EuLiBO<sub>3</sub> (C2/m) was studied in r2SCAN, where its formation energy relative to the convex hull equals 39 meV/atom, its cohesive energy of the solid equals 5.85 eV per atom, its DOS at E<sub>F</sub> equals 0.03 per eV per atom, its Sommerfeld parameter γ from the bare DOS at E<sub>F</sub> equals 0.42 mJ/(mol K²) and its mass density equals 5.54 g/cc.

Within r2SCAN, Ca3LaAg2 (Pmc21) is found to have a formation energy relative to the convex hull of 47 meV/atom, a cohesive energy of the solid of 2.83 eV per atom, a DOS at E<sub>F</sub> of 1.02 per eV per atom, a Sommerfeld parameter γ from the bare DOS at E<sub>F</sub> of 14.46 mJ/(mol K²) and a mass density of 4.28 g/cc.

Mn<sub>2</sub>NiTe<sub>4</sub> (C2/m) was studied in r2SCAN, where its formation energy relative to the convex hull equals 85 meV/atom, its cohesive energy of the solid equals 3.24 eV per atom, its DOS at E<sub>F</sub> equals 0.35 per eV per atom, its Sommerfeld parameter γ from the bare DOS at E<sub>F</sub> equals 5.74 mJ/(mol K²), its mass density equals 6.79 g/cc and its ΔH<sub>f</sub> (incl. SOC) equals -0.356 eV per atom.

Within r2SCAN, Dy1 Ge2 Rh2 (I4/mmm) is found to have a formation energy relative to the convex hull of 0.0 meV/atom, a DOS at E<sub>F</sub> of 0.48 per eV per atom, a Sommerfeld parameter γ from the bare DOS at E<sub>F</sub> of 5.65 mJ/(mol K²) and a mass density of 9.85 g/cc.